First-principles data

orthorhombic Ga3In2As4Sb (space group Imm2) was studied in PET-MAD-S 1.6 (machine-learned potential), where its cell volume V equals 523.8 Å³, its number of atoms in the cell equals 20 and its volume per atom equals 26.19 Å³.